Simulation summary

Ru2HfAl (P4/mmm) by DFT (r2SCAN) => reflectance at 450 nm 43 %, reflectance at 550 nm 40 %, reflectance at 633 nm 35 %, reflectance at 650 nm 35 %
Mg3Rh4Si (R-3m) by DFT (r2SCAN) => reflectance at 450 nm 48 %, reflectance at 550 nm 52 %, reflectance at 633 nm 56 %, reflectance at 650 nm 56 %